DFT results

LDA gives Cr₄Al₃ intermetallic (No. 139) (remark: doubtful; other calculations of this phase find no net moment) a magnetic moment of 0.97 μB/formula unit.
r2SCAN predicts that Be4ReN5 (P21) has a magnetic moment of 0.00 μB/formula unit.
HSEsol predicts that thiospinel V₂CuS₄ has a magnetic moment of 3.05 μB/formula unit.
r²SCAN+U gives zinc molybdenum oxide (ZnMoO₂) (No. 166) a magnetic moment of 0.00 μB/formula unit.
LDA predicts that strontium iron zirconium oxide (SrFe₂ZrO₆) (No. 123) (remark: another spin order may be lower) has a magnetic moment of 3.19 μB/formula unit.
r2SCAN predicts that SiAs₉ (No. 12) has a magnetic moment of 0.00 μB/formula unit.
r²SCAN+U gives nickel hafnium oxide (Ni₂HfO₄) (No. 227) a magnetic moment of 4.00 μB/formula unit.
HSE06 gives CeTeCl (No. 129) (remark: other calculations of this phase find no net moment) a magnetic moment of 1.00 μB/formula unit.